DFT results

We ran r²SCAN on Lu2O4 [C2/m, #12] and found that its frequency of the highest phonon mode is 914 1/cm, its phonon band centre is 342 1/cm, its Debye temperature from the mean lattice vibrational frequency is 656 K, its widest gap in the phonon density of states is 306 1/cm, its phonon zero-point energy E_ZP is 63.6 meV atom⁻¹ and its isochoric specific heat capacity (298 K) is 0.283 J/g·K.

We ran r²SCAN on CaO5Sn2 [Cmcm, #63] and found that its frequency of the highest phonon mode is 749 1/cm, its maximum ω_LO(Γ) is 748 1/cm, its phonon band centre is 354 1/cm, its Debye temperature from the mean lattice vibrational frequency is 680 K, its widest gap in the phonon density of states is 0 1/cm and its phonon zero-point energy E_ZP is 65.9 meV atom⁻¹.

We ran r²SCAN on Cu3VSe2S2 [Cmm2] and found that its frequency of the highest phonon mode is 451 1/cm, its maximum ω_LO(Γ) is 448 1/cm, its phonon band centre is 205 1/cm, its Debye temperature from the mean lattice vibrational frequency is 394 K, its widest gap in the phonon density of states is 70 1/cm and its phonon zero-point energy E_ZP is 38.2 meV atom⁻¹.

We ran r²SCAN on O6TiZr2 [P4_2/mnm, #136] and found that its frequency of the highest phonon mode is 791 1/cm, its phonon band centre is 356 1/cm, its Debye temperature from the mean lattice vibrational frequency is 684 K, its widest gap in the phonon density of states is 56 1/cm, its phonon zero-point energy E_ZP is 66.3 meV atom⁻¹ and its isochoric specific heat capacity (298 K) is 0.529 J/g·K.

We ran r²SCAN on Ga3InO6 [P-1, #2] and found that its frequency of the highest phonon mode is 788 1/cm, its maximum ω_LO(Γ) is 779 1/cm, its phonon band centre is 376 1/cm, its Debye temperature from the mean lattice vibrational frequency is 721 K, its widest gap in the phonon density of states is 0 1/cm and its phonon zero-point energy E_ZP is 69.9 meV atom⁻¹.

We ran r²SCAN on AgIrAsO6 [P-31c] (remark: may be too low, without LO-TO splitting) and found that its frequency of the highest phonon mode is 695 1/cm.

We ran r²SCAN on β-magnesium arsenide and found that its frequency of the highest phonon mode is 355 1/cm, its maximum ω_LO(Γ) is 327 1/cm, its phonon band centre is 187 1/cm, its Debye temperature from the mean lattice vibrational frequency is 359 K, its widest gap in the phonon density of states is 0 1/cm and its phonon zero-point energy E_ZP is 34.8 meV atom⁻¹.

When calcium azide (Ca(N3)2) [Fddd, #70] is calculated with r²SCAN, the frequency of the highest phonon mode is 2258 1/cm, the maximum ω_LO(Γ) is 2258 1/cm, the phonon band centre is 585 1/cm, the Debye temperature from the mean lattice vibrational frequency is 1122 K, the widest gap in the phonon density of states is 730 1/cm and the phonon zero-point energy E_ZP is 108.8 meV atom⁻¹.

When cesium tungstate (Cs2WO4) [Pnma, #62] is calculated with r²SCAN, the frequency of the highest phonon mode is 939 1/cm, the maximum ω_LO(Γ) is 939 1/cm, the phonon band centre is 275 1/cm, the Debye temperature from the mean lattice vibrational frequency is 528 K, the widest gap in the phonon density of states is 492 1/cm and the phonon zero-point energy E_ZP is 51.2 meV atom⁻¹.

We ran r²SCAN on NaNdO8S2 [P-1, #2] and found that its frequency of the highest phonon mode is 1248 1/cm, its maximum ω_LO(Γ) is 1248 1/cm, its phonon band centre is 479 1/cm, its Debye temperature from the mean lattice vibrational frequency is 918 K, its widest gap in the phonon density of states is 303 1/cm and its phonon zero-point energy E_ZP is 89.0 meV atom⁻¹.

When Ca2ZnN2 [I4/mmm] is calculated with r²SCAN, the frequency of the highest phonon mode is 793 1/cm, the maximum ω_LO(Γ) is 793 1/cm, the phonon band centre is 293 1/cm, the Debye temperature from the mean lattice vibrational frequency is 563 K, the widest gap in the phonon density of states is 178 1/cm and the phonon zero-point energy E_ZP is 54.6 meV atom⁻¹.

We ran r²SCAN on AgCu2F6 [C2/m, #12] (remark: may be too low, without LO-TO splitting) and found that its frequency of the highest phonon mode is 479 1/cm.

When AgAs2Cs4Cu [C2/m, #12] is calculated with r2SCAN+rVV10, the frequency of the highest phonon mode is 273 1/cm, the maximum ω_LO(Γ) is 273 1/cm, the phonon band centre is 86 1/cm, the Debye temperature from the mean lattice vibrational frequency is 165 K, the widest gap in the phonon density of states is 43 1/cm and the phonon zero-point energy E_ZP is 16.0 meV atom⁻¹.

When F5Pd2Rb [Imma, #74] is calculated with r²SCAN, the frequency of the highest phonon mode is 566 1/cm, the maximum ω_LO(Γ) is 566 1/cm, the phonon band centre is 229 1/cm, the Debye temperature from the mean lattice vibrational frequency is 440 K, the widest gap in the phonon density of states is 25 1/cm and the phonon zero-point energy E_ZP is 42.6 meV atom⁻¹.

We ran r2SCAN+rVV10 on As4BaSr [Pm, #6] (remark: may be too low, without LO-TO splitting) and found that its frequency of the highest phonon mode is 252 1/cm.

We ran r2SCAN+U on CoF9V2 [C2, #5] (remark: has imaginary modes; may be too low, without LO-TO splitting) and found that its frequency of the highest phonon mode is 711 1/cm.

When Se3SnTe [P6_3mc, #186] is calculated with r2SCAN+rVV10 (remark: has imaginary modes; may be too low, without LO-TO splitting), the frequency of the highest phonon mode is 211 1/cm.

We ran r²SCAN on Cr5NiS8 [P2/m, #10] and found that its frequency of the highest phonon mode is 375 1/cm, its phonon band centre is 239 1/cm, its Debye temperature from the mean lattice vibrational frequency is 459 K, its widest gap in the phonon density of states is 0 1/cm, its phonon zero-point energy E_ZP is 44.5 meV atom⁻¹ and its isochoric specific heat capacity (298 K) is 0.539 J/g·K.

When NiO10P2Ti2 [P2_1/c, #14] is calculated with r2SCAN+U, the frequency of the highest phonon mode is 1222 1/cm, the maximum ω_LO(Γ) is 1217 1/cm, the phonon band centre is 483 1/cm, the Debye temperature from the mean lattice vibrational frequency is 927 K, the widest gap in the phonon density of states is 158 1/cm and the phonon zero-point energy E_ZP is 89.8 meV atom⁻¹.

We ran r2SCAN+rVV10 on GaNa3P4Sr3 [P6_3mc, #186] and found that its frequency of the highest phonon mode is 329 1/cm, its maximum ω_LO(Γ) is 329 1/cm, its phonon band centre is 165 1/cm, its Debye temperature from the mean lattice vibrational frequency is 317 K, its widest gap in the phonon density of states is 0 1/cm and its phonon zero-point energy E_ZP is 30.8 meV atom⁻¹.

We ran r²SCAN on AuO3Sr2 [Immm, #71] (remark: has imaginary modes; may be too low, without LO-TO splitting) and found that its frequency of the highest phonon mode is 589 1/cm.

When Sc2Te3 [R-3] is calculated with r2SCAN+rVV10, the frequency of the highest phonon mode is 281 1/cm, the phonon band centre is 136 1/cm, the Debye temperature from the mean lattice vibrational frequency is 260 K, the widest gap in the phonon density of states is 19 1/cm, the phonon zero-point energy E_ZP is 25.2 meV atom⁻¹ and the isochoric specific heat capacity (298 K) is 0.253 J/g·K.

We ran r²SCAN on orthorhombic ZnSb [Pbca] and found that its frequency of the highest phonon mode is 202 1/cm, its maximum ω_LO(Γ) is 202 1/cm, its phonon band centre is 121 1/cm, its Debye temperature from the mean lattice vibrational frequency is 231 K, its widest gap in the phonon density of states is 0 1/cm and its phonon zero-point energy E_ZP is 22.4 meV atom⁻¹. Experimentally, it has a Debye temperature of 225 K (orthorhombic, 80 K).

We ran r²SCAN on Li3Al(BO3)2 [P-1] and found that its frequency of the highest phonon mode is 1490 1/cm, its maximum ω_LO(Γ) is 1490 1/cm, its phonon band centre is 552 1/cm, its Debye temperature from the mean lattice vibrational frequency is 1059 K, its widest gap in the phonon density of states is 111 1/cm and its phonon zero-point energy E_ZP is 102.7 meV atom⁻¹.